DFT results

tetragonal Mo5As4 [No. 87] by r²SCAN => volume of the unit cell 304.9 Å³, number of formula units Z 2
cubic Ba2BiTaSe6 [No. 225] by MACE-MPA-0 (machine-learned potential) => volume of the unit cell (Z = 4) 1264 Å³, volume per atom 31.59 Å³
monoclinic lead fluoride [No. 12] by PBE => volume of the unit cell 207.1 Å³, number of atoms in the cell 12
hexagonal vanadium monoxide [No. 194] by r²SCAN => volume of the unit cell 42.24 Å³, number of atoms in the cell 4
trigonal Ca3STe2 [No. 164] by PBEsol => volume of the unit cell 167.9 Å³, number of formula units Z 1
monoclinic Zn6Te5O [No. 6] by PBEsol => volume of the unit cell 297.6 Å³, number of atoms in the cell 12
trigonal TaVCN [No. 164] by WC => volume of the unit cell 80.26 Å³, number of atoms in the cell 8
tetragonal Na8UP [No. 129] by r²SCAN => volume of the unit cell 704.8 Å³, number of atoms in the cell 20